Simulation summary

Within GGA-PBEsol, Fe$_{5}$Al$_{2}$ (space group R-3m, rhombohedral) is found to have a net magnetic moment per formula unit of 10.02 μB. V$_{3}$Mn$_{8}$Ga (space group P3m1, trigonal) was studied in r²SCAN, where its net magnetic moment per formula unit equals 2.62 μB. V$_{3}$GeS$_{8}$ (space group Immm, orthorhombic) was studied in GGA-PBEsol (remark: another spin order may be lower), where its net magnetic moment per formula unit equals 1.39 μB. Within optB86b-vdW, HoSBr (space group Pmmn) (remark: 4f moments left out) is found to have a net magnetic moment per formula unit of 0.00 μB. V$_{4}$AlTe$_{8}$ (space group F-43m, cubic) was studied in HSE, where its net magnetic moment per formula unit equals 7.00 μB. AgCu$_{3}$V$_{4}$O$_{12}$ (space group Im-3, cubic) was studied in GGA-PBE, where its net magnetic moment per formula unit equals 0.00 μB. AgGaO$_{2}$ (space group I-42d, tetragonal) was studied in r²SCANh, where its net magnetic moment per formula unit equals 0.00 μB. Na3Eu2BiS6 (space group C2/m) was studied in HSE (remark: another spin order may be lower), where its net magnetic moment per formula unit equals 12.0 μB.